LDA gives a nanosheet of ordered Sn₀.₅Ge₀.₅Se (biaxial in-plane strain ε = +2.4%) a calculated smallest direct gap of 1.022 eV.
r²SCAN predicts that BaMn2N2 [I4/mmm] has a largest atomic moment of 3.28 μB, a magnetisation of 0.00 T and a lead of parallel spins over the best other order of -670 meV per magnetic atom.
r²SCAN gives tetragonal LaNb₃Pb [P4/nmm, #129] a logarithmic mean energy of the phonons that couple in r2SCAN of 11.4 meV, a London penetration depth without defects in r2SCAN of 94 nm, a coherence length without defects in r2SCAN of 40 nm, a spread of the superconducting gap over the Fermi surface in r2SCAN of 55 %, a product of λ and the phonons' mean square energy in r2SCAN of 161 meV² and a depairing current density without defects of 28 MA/cm².
r2SCAN+rVV10 gives rhombohedral Ta₉C₈S₂ [R3̄m, #166] a density of 12.73 g/cm³ and a states at Fermi level of 0.295 per eV per atom.